Calculated properties

Task: estimate the r2SCAN with HSE06 band edges result for the Li–InP(100) interface (remark: this method failed a lab check: a barrier's change between two contacts on one III–V crystal; this method failed a lab check: a barrier's change between two nitrides or other such compounds on Si or Ge).
Answer: n-type barrier height -0.49 eV and p-type barrier height 1.82 eV

Task: estimate the r2SCAN+rVV10 result for GaGePo in R-3m.
Answer: shear modulus of elasticity 21 GPa and Young's modulus 52 GPa

Task: estimate the r2SCAN result for a PbBi11F36(001) slab in C2.
Answer: specific surface energy 0.38 J/m^2

Q: What does HSE06 give for MnGe3Br8 in R-3m?
A: The theoretical energy band gap is 3.22 eV.

Q: What does MACE-MPA-0 (machine-learned potential) give for MgVCl6 in R-3 (remark: without LO-TO splitting)?
A: The highest Γ-point phonon frequency is 319 1/cm.

Q: What does PBEsol give for Sc5FeAg4 in P4/mmm?
A: The lowest q = 0 optical phonon frequency ν_opt (minus sign if imaginary) is 47.23 1/cm.

Task: estimate the PBEsol result for Rh10NiPt in I4/mmm.
Answer: theoretical energy band gap 0.00 eV

Q: What does r2SCAN give for Ba2In2O5 in Ima2?
A: The S11 at 0 K is 11.4 1/TPa, the S22 at 0 K is 10.2 1/TPa, the S33 at 0 K is 8.24 1/TPa, the S12 at 0 K is -5.39 1/TPa, the S13 at 0 K is -3.44 1/TPa and the S23 at 0 K is -1.13 1/TPa.

Q: What does r2SCAN give for Zr4TaC4 in I4/m?
A: The elastic constant C11 is 403 GPa, the elastic constant C12 is 88.0 GPa, the elastic constant C13 is 121 GPa, the elastic constant C33 is 359 GPa, the elastic constant C44 is 108 GPa and the elastic constant C66 is 156 GPa.

Q: What does PBEsol give for Hg2Mg3SSe4 in R3m (uniaxially strained by +1.6% along [0001])?
A: The mean atomic volume is 26.7 Å³/atom.

Q: What does Stillinger-Weber (force field) give for ZnHgSSe in P3m1 (ε_biax = -4.5% in the (10-10) plane, all other strains zero) (remark: without LO-TO splitting)?
A: The highest Γ-point phonon frequency is 443 1/cm.

Task: estimate the r2SCAN result for a Si substitutional on In adjacent to a C substitutional on O in bixbyite diindium trioxide in Ia-3 (remark: C_O–Si_In(+3) has rearranged away from the named sites; at or just beyond a band edge in HSE06).
Answer: E(3+/0) - E_VBM 1.90 eV

Q: What does HSE06 give for Mg3Se2S in Cc?
A: The clamped-ion dielectric permittivity ε(∞) is 4.10, the frequency of the softest optical mode at the Brillouin-zone center is 63 1/cm and the ω_max(Γ) with LO–TO splitting is 384 1/cm.

Task: estimate the r2SCAN result for Y2HfTaN4 in P2/m.
Answer: 4d orbital population per Y atom (occupied states) 1.7, occupied Y 4d band centre relative to E_F -4.14 eV, 5d orbital population per Hf atom (occupied states) 2.2, occupied Hf 5d band centre relative to E_F -4.73 eV, 5d orbital population per Ta atom (occupied states) 3.1 and occupied Ta 5d band centre relative to E_F -4.38 eV

Task: estimate the r2SCAN with HSE06 band edges result for N on O's site in Al2O3 in Pbcn (site 8d at 0.15 0.39 0.4, in the growth that favours it most).
Answer: formation energy at the VBM for charge state +3 -0.38 eV, formation energy at the VBM for charge state +1 1.55 eV, formation energy at the VBM for charge state 0 3.21 eV and formation energy at the VBM for charge state -1 6.17 eV

Task: estimate the HSE06 result for TaIr5 in C2/m.
Answer: theoretical energy band gap 0.00 eV

Q: What does r2SCAN+rVV10 give for MoP(0001)/InPO4(112), fit 2?
A: The shortest interatomic distance across the interface is 2.09 Å and the interfacial dipole is -1.69 eV.

Q: What does PBEsol+DMFT at 600 K with a fixed double counting give for Ca3TiN3 in Cmcm?
A: The DMFT magnetic-ion character of the band-edge states (lesser of the two edge values, 0 if there is no gap or a broad band defines it) is 0.00 %.

Q: What does r2SCAN+U give for AgMn4O8 in I4/m?
A: The ρ_calc is 5.47 g/cm3.

Task: estimate the r2SCAN+rVV10 result for the (100) surface of HgCdPo2 in Pnma.
Answer: surface ionization energy 4.69 eV

Task: estimate the r2SCAN result for La2Pd6GaB in Pmmn.
Answer: EFG tensor eigenvalue V_zz for La -1.37 ×10²¹ V/m², La quadrupolar asymmetry parameter η_Q 0.58, La quadrupolar coupling magnitude 6.81 MHz, frequency of the uppermost La NQR line 1.41 MHz, EFG tensor eigenvalue V_zz for Ga -8.93 ×10²¹ V/m² and Ga quadrupolar asymmetry parameter η_Q 0.08

Task: estimate the r2SCAN result for YNi12B6 in Cmc21.
Answer: EFG tensor eigenvalue V_zz for Y 2.57 ×10²¹ V/m² and Y quadrupolar asymmetry parameter η_Q 0.98

Task: estimate the r2SCAN result for MgNiPt2 in I4/mmm.
Answer: net spin moment 0.34 μ_B/atom

Task: estimate the r2SCAN+rVV10 result for P2Se in P21/m (at 300 K).
Answer: median group velocity of heat-carrying phonons along the direction of highest thermal conductivity 2.5 km s⁻¹ and median relaxation time of heat-carrying phonons along the highest-κ direction 12 ps